When triclinic C₂₂H₂₀CdN₆O₁₀ in P1̄, No. 2 is calculated with HSE06, the calculated band gap is 3.27 eV.